| Crystal | Symmetry | Method | Result |
|---|---|---|---|
| KNaTe | Pnma, No. 62 | r²SCAN+rVV10 | ratio of bulk to shear moduli (K/G) 1.71; longitudinal wave velocity 3.38 km/s; transverse sound velocity 1.94 km/s; average elastic wave velocity v_m 2.15 km/s; Debye temperature 199 K; amorphous limit of the lattice thermal conductivity 0.39 W/m-K |
| RuCo2AgCu4 | R-3m, No. 166 | r2SCAN | formation energy 0.35 eV atom⁻¹ |